SevenNet-0 (machine-learned potential) gives rhombohedral Ti2NiMn3O8 (space group R-3m) (remark: not the ground state) a conventional cell volume (hexagonal axes) of 488.2 Å³, a number of formula units Z of 3 and a volume per atom of 11.62 Å³.
PBEsol gives CuSi2P3 (space group Cm) a cell volume of 212.1 Å³, a number of formula units Z of 2 and a volume per atom of 17.68 Å³.
r2SCAN predicts that CsIF2 (space group P63/mmc) has a unit cell volume (Z = 2) of 263.6 Å³.
r2SCAN predicts that hexagonal MoTa2B6 (space group P6/mmm) has a volume of the conventional unit cell of 81.09 Å³ and a number of formula units Z of 1.
SOGGA predicts that trigonal InPd6Gd2 (space group P-3m1) has a unit cell volume of 164.8 Å³ and a number of atoms in the cell of 9.
r2SCAN gives tetragonal In3Pt12Sb (space group P4/mmm) a cell volume (Z = 1) of 260.2 Å³ and a volume per atom of 16.26 Å³.
r2SCAN+U gives NiPtTaO6 (space group P42nm) a cell volume of 198.4 Å³ and a number of formula units Z of 2.
PET-MAD-S 1.6 (machine-learned potential) predicts that triclinic ZnAg2Br2I2 (space group P1) has a cell volume of 230.9 Å³ and a number of atoms in the cell of 7.
PBEsol predicts that monoclinic ZrSi2O6 (space group C2) has a unit cell volume (Z = 2) of 279.8 Å³ and a volume per atom of 15.54 Å³.
PET-OMat-S (machine-learned potential) predicts that cubic Li2NaAs (space group Fm-3m) has a cell volume V of 266.3 Å³, a number of atoms in the cell of 16 and a volume per atom of 16.64 Å³.
PET-OMAD-S (machine-learned potential) gives Hf2NbN3 (space group Cmcm) a unit cell volume (24 atoms) of 266.7 Å³ and a volume per atom of 11.11 Å³.
PBEsol gives Y4AsPSe3 (space group P-6m2) a unit cell volume (9 atoms) of 237.9 Å³.